DFT results

At the DFT-r2SCAN level, SrPd2Al3 [P6/mmm] shows an energy above hull of 3 meV/atom, a cohesive energy of 4.21 eV/atom, a states at Fermi level of 0.42 per eV per atom, an unenhanced Sommerfeld coefficient of 5.94 mJ/(mol K²) and a density of 5.62 g/cm³.
According to DFT-r2SCAN, Nb2Mn4Zn3C3 [C2/c] has an energy above hull of 50 meV/atom, a cohesive energy of 4.66 eV/atom, a states at Fermi level of 0.33 per eV per atom, an unenhanced Sommerfeld coefficient of 9.4 mJ/(mol K²) and a density of 7.33 g/cm³.
According to DFT-r2SCAN, Mn2Pd8Si [Immm] has an energy above hull of 56 meV/atom, a cohesive energy of 4.41 eV/atom, a states at Fermi level of 0.29 per eV per atom, an unenhanced Sommerfeld coefficient of 7.6 mJ/(mol K²) and a density of 9.91 g/cm³.
At the DFT-r2SCAN level, Rh3Pd2 [R-3m] shows an energy above hull of 30 meV/atom, a cohesive energy of 4.87 eV/atom, a states at Fermi level of 1.31 per eV per atom, an unenhanced Sommerfeld coefficient of 15.45 mJ/(mol K²) and a density of 12.21 g/cm³.
At the DFT-r2SCAN level, ordered Ba0.5Sr0.5Au [Amm2] shows an energy above hull of 13 meV/atom, a cohesive energy of 3.46 eV/atom, a states at Fermi level of 0.65 per eV per atom, an unenhanced Sommerfeld coefficient of 3.06 mJ/(mol K²), a density of 8.12 g/cm³ and a formation energy with spin-orbit coupling of -0.786 eV/atom.
According to DFT-r2SCAN, Li2MgIr [P-43m] has an energy above hull of 122 meV/atom, a cohesive energy of 3.15 eV/atom, a states at Fermi level of 0.32 per eV per atom, an unenhanced Sommerfeld coefficient of 3.00 mJ/(mol K²), a density of 6.58 g/cm³ and a formation energy with spin-orbit coupling of -0.129 eV/atom.
According to DFT-r2SCAN, Pd5PtCu6 [C2/m] has an energy above hull of 33 meV/atom, a cohesive energy of 4.23 eV/atom, a states at Fermi level of 0.43 per eV per atom, an unenhanced Sommerfeld coefficient of 12.1 mJ/(mol K²), a density of 11.44 g/cm³ and a formation energy with spin-orbit coupling of -0.099 eV/atom.
At the DFT-r2SCAN level, BaIn6 [Cmcm] shows an energy above hull of 38 meV/atom, a cohesive energy of 2.68 eV/atom, a states at Fermi level of 0.23 per eV per atom, an unenhanced Sommerfeld coefficient of 3.85 mJ/(mol K²) and a density of 6.52 g/cm³.